Calculated properties

crystal & method & result \\
\hline
PtSe$_{2}$(0001) [P$\bar{3}$m1]/MgB$_{9}$N(0001) [R$\bar{3}$m] junction & r²SCAN+rVV10 & shortest distance across the interface 2.06 Å; interface dipole 0.71 eV \\
AuSn(10$\bar{1}$1) [P6$_{3}$/mmc]/MgO(100) [Fm$\bar{3}$m] junction & r²SCAN+rVV10 & shortest distance across the interface 2.43 Å \\
Ti$_{2}$O$_{3}$(01$\bar{1}$2) [R$\bar{3}$c]/AlN(11$\bar{2}$0) [P6$_{3}$mc] junction & r²SCAN+rVV10 & shortest distance across the interface 1.80 Å; interface dipole -0.43 eV \\
Cmcm YSi(111) on P42/mnm ZnF2(110) & r²SCAN+rVV10 & shortest distance across the interface 2.25 Å; interface dipole -0.843 eV \\
Al(110) [Fm$\bar{3}$m]/ZnS(110) [F$\bar{4}$3m] junction & r²SCAN+rVV10 & shortest distance across the interface 2.31 Å; interface dipole -0.39 eV \\
NbRu(101) [P4/mmm]/AlP(110) [F$\bar{4}$3m] junction & r²SCAN+rVV10 & shortest distance across the interface 2.43 Å; interface dipole 0.174 eV \\
P63/mmc TiSe(10-10) on I41/amd HfSiO4(101) & r²SCAN+rVV10 & shortest distance across the interface 2.77 Å; interface dipole -0.316 eV \\
Ti$_{2}$AlN(0001) [P6$_{3}$/mmc]/HfZrO$_{4}$(102) [P2$_{1}$] [ferroelectric hafnia (210)] junction & r²SCAN+rVV10 & shortest distance across the interface 2.11 Å; interface dipole 1.70 eV \\
I4/mmm SrGa4(101) on Immm K2PtS2(011) & r²SCAN+rVV10 & shortest distance across the interface 2.94 Å; interface dipole 0.48 eV \\
SiO$_{2}$(110) [I$\bar{4}$2d]/Ge$_{2}$As$_{2}$Te$_{5}$(0001) [P$\bar{3}$m1] junction & r²SCAN+rVV10 & shortest distance across the interface 2.39 Å \\
TaO$_{2}$(100) [P4$_{2}$/mnm]/Bi$_{4}$Si$_{3}$O$_{12}$(110) [I$\bar{4}$3d] junction & r²SCAN+rVV10 & shortest distance across the interface 1.92 Å \\
LaNi$_{2}$(111) [Fd$\bar{3}$m]/BN(0001) [P6$_{3}$/mmc] junction & r²SCAN+rVV10 & shortest distance across the interface 2.07 Å; interface dipole 0.84 eV \\
HfIr$_{3}$(100) [Pm$\bar{3}$m]/SrCuAs(10$\bar{1}$0) [P6$_{3}$/mmc] junction & r²SCAN+rVV10 & shortest distance across the interface 2.45 Å; interface dipole 1.51 eV \\
NbN(100) [Fm$\bar{3}$m]/ZnPtF$_{6}$(11$\bar{2}$0) [R$\bar{3}$] junction & r²SCAN+rVV10 & shortest distance across the interface 2.00 Å; interface dipole -3.61 eV \\
I4/mmm WSi2(001) on P21/c TaON(11-1) & r²SCAN+rVV10 & shortest distance across the interface 1.71 Å; interface dipole 0.136 eV \\
SrBiO$_{3}$(010) [P2$_{1}$/c]/Cu$_{2}$O(110) [Pn$\bar{3}$m] junction & r²SCAN+rVV10 & shortest distance across the interface 1.78 Å \\
ScNi$_{2}$(110) [Fd$\bar{3}$m]/Si(110) [Fd$\bar{3}$m] junction & r²SCAN+rVV10 & shortest distance across the interface 2.20 Å; interface dipole -0.73 eV \\
Ta$_{2}$Se$_{3}$(10$\bar{1}$) [P2$_{1}$/m]/K$_{2}$Te(110) [Fm$\bar{3}$m] junction & r²SCAN+rVV10 & shortest distance across the interface 3.16 Å; interface dipole 0.911 eV \\
HoHg(110) [Pm$\bar{3}$m]/LaNbO$_{4}$(010) [C2/c] junction & r²SCAN+rVV10 & shortest distance across the interface 2.14 Å; interface dipole 0.58 eV \\
NbN(100) [Fm$\bar{3}$m]/MgB$_{7}$(010) [Imma] junction & r²SCAN+rVV10 & shortest distance across the interface 1.98 Å; interface dipole -0.69 eV \\
P41212 SiO2(100) on F-43m AlP(110) & r²SCAN+rVV10 & shortest distance across the interface 1.74 Å \\
ScPO$_{4}$(100) [I4$_{1}$/amd]/Si(111) [Fd$\bar{3}$m] junction & r²SCAN+rVV10 & shortest distance across the interface 1.83 Å \\
I-43d Y2C3(100) on Fm-3m CaSe(100) & r²SCAN+rVV10 & shortest distance across the interface 2.54 Å; interface dipole 0.266 eV \\
NdCd(111) [Pm$\bar{3}$m]/ZnSiO$_{3}$(100) [C2/c] junction & r²SCAN+rVV10 & shortest distance across the interface 2.41 Å; interface dipole -0.08 eV \\